BaAgTeF (space group P4/nmm, No. 129), F vacancy (V_F), Δμ at the growth limit of lowest defect ΔHf by r²SCAN+rVV10 with HSE06 band edges -> formation energy for EF in the middle of the band gap 1.70 eV
C4H14F6N2O6P2U2 (space group P2_1/c, No. 14) by r²SCAN+rVV10 -> magnetic polarization J 0.13 T